{"compound": "SnGeO4", "space_group": "I4_1md, tetragonal", "method": "rigid-ion Morse (force field)", "unit-cell volume [Å³]": 256.5, "number of formula units Z": 4, "volume per atom [Å³]": 10.69}
{"compound": "zirconium zinc nitride Zr3ZnN", "space_group": "Cmcm, orthorhombic", "method": "CHGNet 0.3.0 (machine-learned potential)", "unit-cell volume (Z = 4) [Å³]": 351.8}
{"compound": "scandium titanium nitride Sc3TiN4", "space_group": "Pm-3m, cubic", "method": "DFT-PBEsol", "unit-cell volume [Å³]": 84.62, "number of formula units Z": 1}
{"compound": "cesium tin fluoride CsSnF3", "space_group": "Pm-3m, cubic", "method": "PET-OMat-S+D3(BJ) (machine-learned potential)", "unit-cell volume [Å³]": 108.5, "number of formula units Z": 1}
{"compound": "PtSSe", "space_group": "Pmn2_1, orthorhombic", "method": "rVV10", "unit-cell volume (Z = 4) [Å³]": 255.2}
{"compound": "yttrium scandium gallium nitride YSc3Ga2N6", "space_group": "P2/m, monoclinic", "method": "vdW-DF3-opt2", "unit-cell volume (12 atoms) [Å³]": 137.2, "volume per atom [Å³]": 11.43}
{"compound": "DySbTe3", "space_group": "R3m", "method": "HSE06+D3", "unit-cell volume (hexagonal axes, Z = 3) [Å³]": 463.1, "volume per atom [Å³]": 30.87}
{"compound": "titanium nickel silicide TiNi2Si2", "space_group": "P4/mbm, tetragonal", "method": "DFT-r2SCAN", "unit-cell volume [Å³]": 120.5, "number of atoms in the cell": 10}
{"compound": "HfCu2SeS2", "space_group": "P2_1/m, monoclinic", "method": "PET-MAD-S 1.6 (machine-learned potential)", "unit-cell volume [Å³]": 242.6, "number of formula units Z": 2}
{"compound": "zirconium niobium nitride ZrNb2N3", "space_group": "P4/nmm, tetragonal", "method": "mBEEF", "unit-cell volume [Å³]": 132.7, "number of formula units Z": 2}
{"compound": "titanium zirconium nitride TiZr2N3", "space_group": "I4/mmm, tetragonal", "method": "MACE-MPA-0 (machine-learned potential)", "unit-cell volume [Å³]": 138.2, "number of atoms in the cell": 12, "volume per atom [Å³]": 11.52}
{"compound": "Ti-Pd-Au compound Ti4PdAu", "space_group": "Cmmm, orthorhombic", "method": "DFT-PBEsol", "unit-cell volume [Å³]": 192.9, "number of formula units Z": 2}
{"compound": "triple perovskite Nb2CoBa3O9", "method": "r²SCAN+U", "unit-cell volume (Z = 1) [Å³]": 206.1}
{"compound": "copper magnesium titanium sulfide Cu2MgTiS4", "space_group": "Pmn2_1, orthorhombic", "method": "DFT-r2SCAN", "unit-cell volume (Z = 2) [Å³]": 314.2}
{"compound": "Sc2TeS", "space_group": "R-3m, rhombohedral", "method": "DFT-r2SCAN", "unit-cell volume (hexagonal axes, 12 atoms) [Å³]": 255.4}
{"compound": "Ta5Nb3", "space_group": "Im-3m", "method": "r²SCAN+D3(BJ)+SOC", "unit-cell volume [Å³]": 284.4, "number of atoms in the cell": 16}
{"compound": "Y2PCl3", "space_group": "P4/mmm", "method": "MACE-MPA-0 (machine-learned potential)", "unit-cell volume [Å³]": 166.5, "number of formula units Z": 1}
{"compound": "TiMoAl6", "space_group": "C2/m", "method": "DFT-PBE", "unit-cell volume [Å³]": 247.0, "number of atoms in the cell": 16, "volume per atom [Å³]": 15.44}
{"compound": "Li-Cu-Zn-Al compound LiCu2Zn2Al7", "space_group": "P4/mmm, tetragonal", "method": "DFT-r2SCAN", "unit-cell volume (Z = 1) [Å³]": 177.0}
{"compound": "cadmium zinc tin oxide CdZnSnO4", "space_group": "Pmc2_1, orthorhombic", "method": "DFT-PBE", "unit-cell volume [Å³]": 186.8, "number of formula units Z": 2}
{"compound": "indium sulfide InS", "space_group": "R3m, rhombohedral", "method": "HSE06+D3", "unit-cell volume (hexagonal axes, 12 atoms) [Å³]": 304.4, "volume per atom [Å³]": 25.37}
{"compound": "HgCd3S3Se", "space_group": "R3m", "method": "DFT-HSE06", "unit-cell volume (hexagonal axes) [Å³]": 634.7, "number of formula units Z": 3, "volume per atom [Å³]": 26.44}
{"compound": "zinc oxide ZnO", "space_group": "P6_3mc, hexagonal", "method": "N12-SX", "unit-cell volume [Å³]": 96.38, "number of formula units Z": 4, "volume per atom [Å³]": 12.05}
{"compound": "wurtzite GaN", "space_group": "P63mc", "method": "PBE+D3(BJ)", "unit-cell volume (Z = 2) [Å³]": 47.78}
{"compound": "sodium protactinium oxide NaPa3O8", "space_group": "R-3m, rhombohedral", "method": "optB86b-vdW", "unit-cell volume (hexagonal axes) [Å³]": 496.1, "number of atoms in the cell": 36}
{"compound": "SrYGaTe4", "space_group": "P-31m", "method": "DFT-r2SCAN", "unit-cell volume (Z = 6) [Å³]": 1584}
{"compound": "Au-Ni compound AuNi2", "space_group": "I4/mmm, tetragonal", "method": "DFT-HSE06", "remark": "doubtful: the cell isn't fully relaxed", "unit-cell volume [Å³]": 83.61, "number of formula units Z": 2}
{"compound": "Ti-Cu-Ga compound TiCuGa", "space_group": "F-43m, cubic", "method": "DFT-r2SCAN", "unit-cell volume (Z = 4) [Å³]": 187.9, "volume per atom [Å³]": 15.66}
{"compound": "cesium silver fluoride Cs2AgF5", "space_group": "P4/mmm, tetragonal", "method": "DFT-r2SCAN", "unit-cell volume [Å³]": 177.6, "number of atoms in the cell": 8}
{"compound": "VNiB", "space_group": "Pnma", "method": "DFT-r2SCAN", "unit-cell volume (Z = 4) [Å³]": 112.9}
{"compound": "lanthanum silver oxide LaAgO2", "space_group": "P6_3/mmc, hexagonal", "method": "r²SCAN+D3(BJ)-ATM", "unit-cell volume [Å³]": 154.4, "number of atoms in the cell": 8}
{"compound": "hafnium gallium carbide Hf2GaC", "space_group": "R3m, rhombohedral", "method": "DFT-HSE06", "unit-cell volume (hexagonal axes) [Å³]": 196.5, "number of formula units Z": 3, "volume per atom [Å³]": 16.37}